Simulation summary

Tl2AgF6 (space group P4_2/mnm); r2SCAN; field gradient Vzz (Tl) 10.1 ×10²¹ V/m²; field gradient's asymmetry (Tl) 0.00; field gradient Vzz (Ag) 2.45 ×10²¹ V/m²; field gradient's asymmetry (Ag) 0.29
K2NaCeCl6 (space group P2_1/c); r2SCAN+U; electron density of states mass 32 m_e; effective density of conduction states at 300 K 4.5e+21 per cm³; distance to the next conduction band of its spin 0.00 eV; distance to the conduction bottom of the other spin 0.84 eV; hole density of states mass 25 m_e; effective density of valence states at 300 K 3.2e+21 per cm³
BaBi2F8 (space group C2/m), p-type carriers; r2SCAN + SOC; Seebeck coefficient at 300 K (doping 1e+18 per cm³) 622 μV/K; Seebeck coefficient at 300 K (doping 1e+19 per cm³) 424 μV/K; Seebeck coefficient at 300 K (doping 1e+20 per cm³) 233 μV/K; Seebeck coefficient at 300 K (doping 1e+21 per cm³) 73 μV/K
ZrCu4Al8 (space group I4/mmm); r2SCAN; interband ε2 (0.5 eV) 97; interband ε2 (0.75 eV) 73; interband ε2 (1 eV) 52; interband ε2 (1.25 eV) 45; interband ε2 (1.5 eV) 34; interband ε2 (2 eV) 29
Ba2Sr2MnFeTaWO12 (space group Cc), double counting: following, kelvin: 600; PBEsol+DMFT at 600 K, paramagnetic; paramagnet's gap by DMFT 0.0 eV; paramagnet's largest lasting local moment along one axis by DMFT 4.75 μB; largest instantaneous local moment along one axis by DMFT 4.78 μB
Rb2PdC2 (11-20) surface (space group P-3m1), top layer Rb2PdC2, then Rb2PdC2, from the bulk band edges; r2SCAN; surface ionization energy 2.91 eV
Pt2AgCu4 (11-20) surface (space group R3m), 5.4 Å slab; BEEF-vdW; work function 4.78 eV
P-6m2 TaN(11-20) deposited on P6_3/mmc CuS(0001); r2SCAN+rVV10; shortest distance across 1.91 Å